hexagonal-diamond Ge in P63/mmc was studied in PET-OMat-S+D3(BJ) (machine-learned potential), where its cell volume (4 atoms) equals 92.62 Å³.